Calculations on tetragonal Sr2Sb2Te [No. 139] with SevenNet-l3i5 (machine-learned potential) yield a unit cell volume of 352.3 Å³ and a number of formula units Z of 2.

Calculations on Ti6Mo3WAl2 [I4mm] with GGA-PBEsol yield a unit cell volume of 375.4 Å³, a number of formula units Z of 2 and a volume per atom of 15.64 Å³.

With rSCAN, we obtain for trigonal AlGaInP3 [No. 156] a unit cell volume (12 atoms) of 264.4 Å³.

With r²SCAN, we obtain for rhombohedral Sn2Co3Ti2 [No. 160] a unit cell volume (hexagonal axes, Z = 3) of 318.2 Å³.

With r²SCAN, we obtain for hexagonal PtMgPr [No. 189] a unit cell volume of 206.8 Å³ and a number of atoms in the cell of 9.

Calculations on rhombohedral NiSnO3 (nickel stannate) [No. 148] with CHGNet 0.3.0 (machine-learned potential) yield a unit cell volume (hexagonal axes) of 344.1 Å³ and a number of atoms in the cell of 30.

Calculations on LiYB12 [Fm-3m] with r²SCAN yield a unit cell volume of 554.4 Å³ and a number of formula units Z of 4.

With r2SCAN+rVV10, we obtain for rhombohedral CsBiF6 (cesium hexafluorobismuthate) [No. 148] a unit cell volume (hexagonal axes, 24 atoms) of 425.0 Å³.

Calculations on monoclinic Fe17Y2C2 [No. 12] with r²SCAN yield a unit cell volume (Z = 2) of 539.7 Å³.

With BEEF-vdW, we obtain for tetragonal Au4Pt4Rh [No. 139] a unit cell volume (18 atoms) of 303.7 Å³ and a volume per atom of 16.87 Å³.

Calculations on tetragonal ZrSiTe (zirconium silicon telluride) [No. 129] with HSE06+D3(BJ) (remark: doubtful: it relaxed to a cell whose proportions differ from the given one's by over 8%) yield a unit cell volume (6 atoms) of 119.1 Å³ and a volume per atom of 19.86 Å³.

With r²SCAN, we obtain for monoclinic Ga5In2Zn4 [No. 12] a unit cell volume of 417.3 Å³ and a number of formula units Z of 2.

Calculations on tetragonal ordered BeSe0.5S0.5 [No. 115] with PBE+D3 yield a unit cell volume of 60.90 Å³ and a number of atoms in the cell of 4.

With MACE-MPA-0 (machine-learned potential), we obtain for RuCo3Ni2 [Pmmm] a unit cell volume (6 atoms) of 69.47 Å³.

With r2SCAN+U, we obtain for orthorhombic NpLi2O3 [No. 65] a unit cell volume of 151.2 Å³ and a number of atoms in the cell of 12.

Calculations on orthorhombic Al4Pt9Pd3 [No. 38] with PET-OMat-S (machine-learned potential) yield a unit cell volume (32 atoms) of 480.2 Å³.

Calculations on tetragonal GaAlP2 [No. 115] with TPSS yield a unit cell volume of 82.59 Å³ and a number of formula units Z of 1.

Calculations on scheelite strontium tungstate with r²SCAN yield a unit cell volume (24 atoms) of 354.1 Å³ and a volume per atom of 14.75 Å³.

With LAK, we obtain for trigonal Cd6SSe2Te3 [No. 156] a unit cell volume of 398.5 Å³ and a number of formula units Z of 1.

With MACE-MPA-0 (machine-learned potential), we obtain for Sc8FeCu2 [C2/m] a unit cell volume (Z = 2) of 443.1 Å³.

Calculations on monoclinic Pb2Sn2Au2Sr3 [No. 8] with SOGGA yield a unit cell volume (18 atoms) of 510.7 Å³.

With rev-vdW-DF2, we obtain for cubic GaSe (gallium(II) selenide) [No. 225] a unit cell volume (8 atoms) of 167.0 Å³ and a volume per atom of 20.87 Å³.

With r²SCAN, we obtain for rock-salt ZnO [Fm-3m] a unit cell volume (8 atoms) of 77.68 Å³.

With r²SCAN, we obtain for La2NiP2 [P63/mmc] a unit cell volume of 224.7 Å³ and a number of formula units Z of 2.

With GGA-PBE, we obtain for monoclinic AlGa2BAs4 [No. 6] a unit cell volume (8 atoms) of 168.7 Å³.

With PBE+U, we obtain for triclinic NiLiI3O9 [No. 2] a unit cell volume (28 atoms) of 425.0 Å³.

Calculations on monoclinic AlGaBP3 [No. 8] with r²SCAN yield a unit cell volume of 206.0 Å³ and a number of formula units Z of 2.

With GGA-PBE, we obtain for RuNiSi4 [P4/mmm] a unit cell volume (Z = 1) of 85.54 Å³.

Calculations on tetragonal AmFr2F8 [No. 139] with r²SCAN yield a unit cell volume (Z = 2) of 582.6 Å³ and a volume per atom of 26.48 Å³.

Calculations on tetragonal Zr3Ba4O10 [No. 139] with r2SCAN+rVV10 yield a unit cell volume (Z = 2) of 530.4 Å³.

With r2SCAN+U+rVV10, we obtain for orthorhombic Li2Si2O5 (lithium disilicate) [No. 37] a unit cell volume of 401.8 Å³, a number of formula units Z of 4 and a volume per atom of 11.16 Å³.

Calculations on TaGe [F-43m] with AM05 yield a unit cell volume (8 atoms) of 192.6 Å³.